Sc5O6 (C2/m) by DFT (r2SCAN) => average Sc Bader charge 1.79 e, average O Bader charge -1.50 e
Ni4SrAs2 (Cmmm) by DFT (r2SCAN) => average Sr Bader charge 1.43 e, average Ni Bader charge -0.01 e, average As Bader charge -0.69 e
K2Mg[B6O7(OH)6]2·4H2O (P-1) by DFT (r2SCAN) => average K Bader charge 0.90 e, average Mg Bader charge 1.78 e, average H Bader charge 0.63 e, average B Bader charge 2.43 e, average O Bader charge -1.51 e
MnMo8Nb2 (C2/m) by DFT (r2SCAN) => average Nb Bader charge 0.52 e, average Mo Bader charge -0.15 e, average Mn Bader charge 0.15 e
PtYGe (P-6m2) by DFT (r2SCAN) => average Y Bader charge 1.81 e, average Pt Bader charge -1.43 e, average Ge Bader charge -0.38 e
BiIn2Pd8 (C2/m) by DFT (r2SCAN) => average Pd Bader charge -0.27 e, average In Bader charge 0.78 e, average Bi Bader charge 0.61 e
La3CaSb4 (Pm-3m) by r2SCAN+rVV10 => average Ca Bader charge 1.42 e, average La Bader charge 1.59 e, average Sb Bader charge -1.55 e
LuAgCs2Cl6 (Fm-3m) by r2SCAN+rVV10 => average Cs Bader charge 0.88 e, average Ag Bader charge 0.65 e, average Lu Bader charge 2.11 e, average Cl Bader charge -0.76 e
RuMg23La6 (Fm-3m) by DFT (r2SCAN) => average La Bader charge 1.08 e, average Mg Bader charge -0.15 e, average Ru Bader charge -1.87 e
Pd4MgSb2 (P4/mmm) by DFT (r2SCAN) => average Mg Bader charge 1.62 e, average Pd Bader charge -0.54 e, average Sb Bader charge 0.26 e
RhSr2K3O6 (C2/m) by DFT (r2SCAN) => average K Bader charge 0.81 e, average Sr Bader charge 1.56 e, average Rh Bader charge 1.74 e, average O Bader charge -1.22 e
In2Ag3Ca (Cmcm) by DFT (r2SCAN) => average Ca Bader charge 1.43 e, average Ag Bader charge -0.54 e, average In Bader charge 0.10 e